Simulation summary

In2Te, (110) film, about 12 Å thick, with Tl for the outermost In
functional: PBEsol
density of electronic states g(E) within roughly 0.2 eV on either side of the Fermi level: 0.365 states/eV per atom